Calculations on orthopyroxene manganese metagermanate with r2SCAN+U yield a formation energy of -2.0 eV per atom.
Calculations on Re2RbO4F7 in P2/c with r2SCAN+rVV10 yield a formation energy of -2.4 eV per atom.
Calculations on Fr2SbH in Cmcm with r2SCAN+rVV10 yield a formation energy of -0.4 eV per atom.
Calculations on SnZrO3 in R-3 with MS2 yield a formation energy of -2.5 eV per atom.
With r2SCAN, we obtain for AcKSiO4 in Pnma a formation energy of -3.2 eV per atom.
With r2SCAN+rVV10, we obtain for aluminium arsenide a formation energy of -0.6 eV per atom. Measurements on AlAs (F-43m) find a formation enthalpy of -27.8 kcal/mol (298 K).
With GAM, we obtain for Mo2GaC in R3m a formation energy of 0.0 eV per atom.
Calculations on Cu2MgSiSe4 in I-42m with PET-OMat-S (machine-learned potential) yield a formation energy of -0.5 eV per atom.
Calculations on FeCs3O4 in Imm2 with r2SCAN+U yield a formation energy of -1.5 eV per atom.
With r2SCAN+rVV10, we obtain for Tm2TbNa3Te6 in C2/m a formation energy of -1.6 eV per atom.
Calculations on Co3FeLu4C4 in P-4m2 with r2SCAN yield a formation energy of -0.4 eV per atom.
With vdW-DF3-opt2, we obtain for Sb3TeBr7 in P3m1 a formation energy of -0.5 eV per atom.
With r2SCAN+U+rVV10, we obtain for orthorhombic copper metagermanate a formation energy of -1.4 eV per atom.
With HSE06, we obtain for BiAgOSe in P4/nmm a formation energy of -0.6 eV per atom.
Calculations on AlTeSe in P1 with LDA yield a formation energy of -0.5 eV per atom.
Calculations on Mg5Ba5Li4K6H30 in P1 with r2SCAN yield a formation energy of -0.4 eV per atom.